First-principles data

| crystal | space group | functional | calculated DD-RSH-CAM direct–fundamental gap difference Eg,dir − Eg [eV] |
|---|---|---|---|
| NaAl3P2Se2 | P-4m2 | DD-RSH-CAM with spin-orbit coupling | 0.00 |
| BaI4 | Cm | DD-RSH-CAM with spin-orbit coupling | 0.03 |
| In(SH)S | Pmn2₁, no. 31 | DD-RSH-CAM with spin-orbit coupling | 0.07 |
| AgCdInS₃ | R3m, no. 160 | DD-RSH-CAM with spin-orbit coupling | 0.02 |
| Sr₂SnSeS₃ | Ama2, no. 40 | DD-RSH-CAM with spin-orbit coupling | 0.00 |
| KSnGeH | P3m1, no. 156 | DD-RSH-CAM with spin-orbit coupling | 0.00 |
| cesium silver bismuth chloride double perovskite | Fm-3m, no. 225 | DD-RSH-CAM with spin-orbit coupling | 0.52 |
| hafnon (hafnium silicate) | - | DD-RSH-CAM with spin-orbit coupling | 0.39 |